Computed values

monoclinic gadolinium iron iridium boride Gd2FeIrB4 (No. 11), (10-1) slab; r2SCAN+rVV10; surface energy 2.06 J/m²
rhombohedral SrAgTiTaO6 (No. 146), (01-15) slab; r²SCAN; surface energy 1.10 J/m²